DFT results

| Formula | Symmetry | Method | Remark | net magnetization [μ_B/atom] |
|---|---|---|---|---|
| LiTb2Bi4 intermetallic | P-4m2, tetragonal | r2SCAN+rVV10 | 4f moments left out | 0.0 |